At the r2SCAN+rVV10 level, Cl6 Ho1 Na3 in P2₁/c, no. 14 (remark: 4f levels left out) shows a calculated band gap of 5.94 eV.
According to r2SCAN+rVV10, Mg2In2TeS4 in P-3m1 (remark: without scattering by electrons; metallic, and in good metals electrons carry most of the heat; the lattice part leaves out scattering by electrons, so may be too high) has a lattice thermal conductivity along a at 300 K by the Boltzmann equation in r2SCAN of 7.29 W/(m K), a lattice thermal conductivity along b at 300 K by the Boltzmann equation in r2SCAN of 7.29 W/(m K), a lattice thermal conductivity along c at 300 K by the Boltzmann equation in r2SCAN of 1.45 W/(m K), a mean lattice thermal conductivity with one isotope of each element at 300 K by the Boltzmann equation in r2SCAN of 5.39 W/(m K) and a lattice thermal conductivity in its best direction at 300 K by the Boltzmann equation in r2SCAN of 7.29 W/(m K).
At the DFT-r2SCAN level, TiCuLa$_2$S$_5$ in Cmc2$_1$ (at 300 K) shows a median speed (heat carriers along the worst direction) of 1.9 km/s and a median lifetime (heat carriers along the worst direction) of 19 ps.
According to DFT-r2SCAN, ScAgAl2 in P4/mmm has an absorption of a small sphere in water (400 to 700 nm) of 18 μm²/μm³ and an absorption of a small sphere in water (700 to 1350 nm) of 6.4 μm²/μm³.
According to r2SCAN+rVV10, W$_3$Ge in I4/mmm has a density of 15.81 g/cm³, an energy above competing phases of 115 meV/atom, a cohesive energy of 7.20 eV/atom and a states at Fermi level of 0.28 per eV per atom.
According to DFT-HSE06, a $\mathrm{Cd_{Ga}}$ center in GaMo$_2$C MAX phase in P6$_3$/mmc (1 in 8) has a density of states within about 0.4 eV of the Fermi level of 0.422 states/eV per atom.
According to PBEsol+SOC, Co$_2$ReTi$_3$ in P4/mmm has a density of states within about 0.2 eV of the Fermi level of 0.730 states/eV per atom.
At the r2SCAN+rVV10 level, Cs$_2$Se$_2$S in Cmc2$_1$ shows an electron density of states mass of 0.87 m_e, an effective density of conduction states at 300 K of 2e+19 per cm³, a distance to the next conduction band of 0.98 eV, a hole mass of 5.5 m_e, a hole density of states mass of 7.9 m_e and an effective density of valence states at 300 K of 5.6e+20 per cm³.